We ran DFT-r2SCAN on Al3Mg2Si2 (space group C2/m, monoclinic) and found that its interband ε2 (0.5 eV) is 71, its interband ε2 (0.75 eV) is 57, its interband ε2 (1 eV) is 48, its interband ε2 (1.25 eV) is 47, its interband ε2 (1.5 eV) is 57 and its interband ε2 (2 eV) is 36.
When Fe5Ge (space group P-3m1, trigonal) is calculated with DFT-r2SCAN, the interband ε2 (3 eV) is 14 and the interband ε2 (5 eV) is 6.5.